Calculated properties

formula  symmetry  functional  result
tetragonal Au2 Ga2 Y1  P4/nmm  r2SCAN meta-GGA  interband imaginary permittivity ε″ at 0.5 eV 50; interband imaginary permittivity ε″ at 0.75 eV 37; interband imaginary permittivity ε″ at 1 eV 22; interband imaginary permittivity ε″ at 1.25 eV 16; interband imaginary permittivity ε″ at 1.5 eV 20; interband imaginary permittivity ε″ at 2 eV 14
monoclinic As2 Rh3 Sr2  C2/m  r2SCAN meta-GGA  interband imaginary permittivity ε″ at 0.5 eV 42; interband imaginary permittivity ε″ at 0.75 eV 31; interband imaginary permittivity ε″ at 1 eV 25; interband imaginary permittivity ε″ at 1.25 eV 18; interband imaginary permittivity ε″ at 1.5 eV 18; interband imaginary permittivity ε″ at 2 eV 14
Fe3Pt4Ag  P4/mmm  r2SCAN meta-GGA  interband imaginary permittivity ε″ at 3 eV 15; interband imaginary permittivity ε″ at 5 eV 6.2
tetragonal Ni9 Sb2 Zr1  P4/mmm  r2SCAN meta-GGA  interband imaginary permittivity ε″ at 3 eV 16; interband imaginary permittivity ε″ at 5 eV 7.8
orthorhombic Al1 O1 Ti3  Cmcm  r2SCAN meta-GGA  interband imaginary permittivity ε″ at 3 eV 14; interband imaginary permittivity ε″ at 5 eV 7.1
orthorhombic Au2 Cu1 Ti1  Pmmn  r2SCAN meta-GGA  interband imaginary permittivity ε″ at 3 eV 19; interband imaginary permittivity ε″ at 5 eV 7.3
orthorhombic Ge2 Ni3  Cmcm  r2SCAN meta-GGA  interband imaginary permittivity ε″ at 3 eV 13; interband imaginary permittivity ε″ at 5 eV 12
tetragonal Al4 Ba2 In1 Zn3  P-4m2  r2SCAN meta-GGA  interband imaginary permittivity ε″ at 3 eV 15; interband imaginary permittivity ε″ at 5 eV 5.0
hexagonal Hf1 P4 V6  P-6m2  r2SCAN meta-GGA  interband imaginary permittivity ε″ at 3 eV 14; interband imaginary permittivity ε″ at 5 eV 11
trigonal Al2 C1 Hf4 N1  P-3m1  r2SCAN meta-GGA  interband imaginary permittivity ε″ at 0.5 eV 32; interband imaginary permittivity ε″ at 0.75 eV 24; interband imaginary permittivity ε″ at 1 eV 21; interband imaginary permittivity ε″ at 1.25 eV 19; interband imaginary permittivity ε″ at 1.5 eV 21; interband imaginary permittivity ε″ at 2 eV 15
orthorhombic Fe2 Ga1 Sc1  Pmma  r2SCAN meta-GGA  interband imaginary permittivity ε″ at 3 eV 14; interband imaginary permittivity ε″ at 5 eV 7.2
tetragonal Al2 Mo1 Ti1  P4/mmm  r2SCAN meta-GGA  interband imaginary permittivity ε″ at 0.5 eV 86; interband imaginary permittivity ε″ at 0.75 eV 40; interband imaginary permittivity ε″ at 1 eV 34; interband imaginary permittivity ε″ at 1.25 eV 29; interband imaginary permittivity ε″ at 1.5 eV 22; interband imaginary permittivity ε″ at 2 eV 23
monoclinic Ge2 S1 Sc6 Te3  C2/m  r2SCAN meta-GGA  interband imaginary permittivity ε″ at 0.5 eV 4.4; interband imaginary permittivity ε″ at 0.75 eV 4.8; interband imaginary permittivity ε″ at 1 eV 5.8; interband imaginary permittivity ε″ at 1.25 eV 11; interband imaginary permittivity ε″ at 1.5 eV 14; interband imaginary permittivity ε″ at 2 eV 13
Sr2Au5Si3  Ibam  r2SCAN meta-GGA  interband imaginary permittivity ε″ at 3 eV 6.9; interband imaginary permittivity ε″ at 5 eV 5.7
tetragonal C4 Nb4 Ta1  I4/m  r2SCAN meta-GGA  interband imaginary permittivity ε″ at 0.5 eV 71; interband imaginary permittivity ε″ at 0.75 eV 41; interband imaginary permittivity ε″ at 1 eV 35; interband imaginary permittivity ε″ at 1.25 eV 29; interband imaginary permittivity ε″ at 1.5 eV 30; interband imaginary permittivity ε″ at 2 eV 25
Pt2ZrGa  Fm-3m  r2SCAN meta-GGA  interband imaginary permittivity ε″ at 0.5 eV 86; interband imaginary permittivity ε″ at 0.75 eV 58; interband imaginary permittivity ε″ at 1 eV 28; interband imaginary permittivity ε″ at 1.25 eV 16; interband imaginary permittivity ε″ at 1.5 eV 9.0; interband imaginary permittivity ε″ at 2 eV 8.9
trigonal Cu8 Sc3 Zr1  P3m1  r2SCAN meta-GGA  interband imaginary permittivity ε″ at 3 eV 11; interband imaginary permittivity ε″ at 5 eV 6.8
tetragonal Al3 Au4 Mg1  I4/mmm  r2SCAN meta-GGA  interband imaginary permittivity ε″ at 0.5 eV 64; interband imaginary permittivity ε″ at 0.75 eV 50; interband imaginary permittivity ε″ at 1 eV 49; interband imaginary permittivity ε″ at 1.25 eV 45; interband imaginary permittivity ε″ at 1.5 eV 37; interband imaginary permittivity ε″ at 2 eV 20
rhombohedral As1 Ca1 Hf1 P1  R3m  r2SCAN meta-GGA  interband imaginary permittivity ε″ at 3 eV 6.3; interband imaginary permittivity ε″ at 5 eV 10
orthorhombic Mg6 Ni1 Pt5  Cmmm  r2SCAN meta-GGA  interband imaginary permittivity ε″ at 3 eV 9.4; interband imaginary permittivity ε″ at 5 eV 4.9
tetragonal Nb3 Pd2  I4/mmm  r2SCAN meta-GGA  interband imaginary permittivity ε″ at 0.5 eV 57; interband imaginary permittivity ε″ at 0.75 eV 55; interband imaginary permittivity ε″ at 1 eV 51; interband imaginary permittivity ε″ at 1.25 eV 42; interband imaginary permittivity ε″ at 1.5 eV 44; interband imaginary permittivity ε″ at 2 eV 25
rhombohedral Ag3 Mg2 Sc2  R-3m  r2SCAN meta-GGA  interband imaginary permittivity ε″ at 3 eV 11; interband imaginary permittivity ε″ at 5 eV 4.6
tetragonal Au1 Pt1 Zr4  P4/mcc  r2SCAN meta-GGA  interband imaginary permittivity ε″ at 3 eV 12; interband imaginary permittivity ε″ at 5 eV 8.3
tetragonal Bi1 Ce1 O2 Y1  I4mm  r2SCAN meta-GGA  interband imaginary permittivity ε″ at 0.5 eV 15; interband imaginary permittivity ε″ at 0.75 eV 22; interband imaginary permittivity ε″ at 1 eV 4.7; interband imaginary permittivity ε″ at 1.25 eV 4.0; interband imaginary permittivity ε″ at 1.5 eV 3.2; interband imaginary permittivity ε″ at 2 eV 3.0